DFT results

In3P2Sb (space group I-4m2) by PET-OMAD-S (machine-learned potential) => cell volume V 338.6 Å³, number of atoms in the cell 12, volume per atom 28.22 Å³
Ca16Y24ZnGe23 (space group Amm2) by r²SCAN => conventional cell volume (128 atoms) 3314 Å³
Y2O2Te (space group I4/mmm) by MACE-MPA-0 (machine-learned potential) => unit cell volume (Z = 2) 192.7 Å³
WP (space group P-6m2) by vdW-DF-C09 => volume of the conventional unit cell (2 atoms) 28.99 Å³